{"formula": "CaPtGeSi2", "sg": "Fmm2", "xc": "optB88-vdW", "density of states N(E) averaged over approximately EF ± 0.4 eV [states/eV per atom]": 0.305}
{"formula": "GeSbTe3", "case": "Pb_Sb in a sheet, 1 in 8", "xc": "GGA-PBEsol", "density of states N(E) averaged over approximately EF ± 0.4 eV [states/eV per atom]": 0.505}
{"formula": "Ta5CrC6", "sg": "P-1", "case": "neutral C interstitial, 36-atom cell", "xc": "r²SCAN", "density of states N(E) averaged over approximately EF ± 0.4 eV [states/eV per atom]": 0.282, "spin polarization around the Fermi energy [%]": 4.48, "M_tot per cell [μ_B]": 6.837, "largest local spin magnetic moment μ_spin [μ_B]": 2.395}
{"formula": "Al5Cu6Ta", "sg": "Cmmm", "xc": "WC", "density of states N(E) averaged over approximately EF ± 0.4 eV [states/eV per atom]": 0.393}
{"formula": "Ni2GeS4", "sg": "Fd-3m", "case": "-3% biaxial strain in the (001) plane", "xc": "optB88-vdW", "density of states N(E) averaged over approximately EF ± 0.4 eV [states/eV per atom]": 0.668}
{"formula": "Zr2NbPt9", "sg": "P4/mmm", "case": "Fe substituting for Pt (site 2 of 4), 1 in 18", "xc": "HSE", "remark": "doubtful: the average over energy may be far from the value at the Fermi level itself, and can even change the other way", "density of states N(E) averaged over approximately EF ± 0.4 eV [states/eV per atom]": 0.270}
{"formula": "Ga4RhIr2", "sg": "I4/mmm", "case": "neutral Rh_Ir, 28-atom cell", "xc": "GGA-PBEsol", "density of states N(E) averaged over approximately EF ± 0.4 eV [states/eV per atom]": 0.441}
{"formula": "In2Au3Pt", "sg": "C2/m", "xc": "r²SCAN", "density of states N(E) averaged over approximately EF ± 0.4 eV [states/eV per atom]": 0.319}